Calculated properties

compound; space group; case; theory; remark; mean electron mass [electron masses]; measured
F11OV3; P1; -; r2SCAN+U+rVV10; -; 11.00; -
CsCuCdS2; Cmme; -; DFT (r2SCAN); -; 0.39; -
Se4TeZr; C2/m; -; HSE06+D3(BJ); -; 0.16; -
I6ScTh; P-31m; -; r2SCAN+rVV10; -; 1.80; -
C10H21Cl2N3OPt; P-1; -; r2SCAN+rVV10; -; 7.80; -
ordered Mg0.5Cd0.5Te0.25S0.75; Cm; -; DFT (r2SCAN); -; 0.21; -
C6H6S6; P21/c; uniaxial strain ∥ [010]: +2.4%, transverse dimensions constant; r2SCAN+D3(BJ); -; 1.61; -
C7H10AgN3O3; P-1; -; r2SCAN+rVV10; -; 6.10; -
Ag2Cu2NpS4; C2/m; -; DFT (r2SCAN); -; 3.80; -
C5H4F2OS2; C2/c; +1% biaxial strain in the (100) plane; r2SCAN+rVV10; -; 2.77; -
Ni2O6SbTl; R3; -; r2SCAN+U; -; 0.28; -
tetragonal OSn; -; -; HSE06 with spin–orbit coupling; -; 0.28; -
BGaN2; P3m1; -; PBEsol+SOC; -; 0.38; -
C3H12AlN; R3m; 3 GPa; r2SCAN+D3(BJ); doubtful; 1.82; -
NbO5V; Ama2; -; DFT (LDA); -; 0.76; -
ordered Cd0.2Zn0.8Se0.6Te0.4; Cm; under biaxial strain of -0.8% in the (001) plane; DFT (LDA); -; 0.06; -
LaO4Ta; P4/nbm; -; HSE06 with spin-orbit coupling where it matters, over all directions; -; 1.40; -
GaTiI4; C2/m; -; r2SCAN+U+rVV10; -; 4.10; -
CsIO6Ti; P312; -; DFT (r2SCAN); -; 0.87; -
CuFrPaS3; Cmcm; -; r2SCAN+rVV10; -; 7.40; -
chalcopyrite P2SiZn; -; under biaxial strain of -1.6% in the (110) plane; DFT (r2SCAN); -; 0.34; unstrained P2SiZn (I-42d): electron mass = 0.11 m_e (300 K, Hall effect)
Nb4O15Sr5; P-3m1; -; DFT-PBEsol; -; 0.77; -
Br2Hg2Sn; R-3m; -; r2SCAN+rVV10; -; 0.30; -
ordered KSn0.5Ge0.5Br3; R3; -; DFT-PBEsol; -; 0.27; -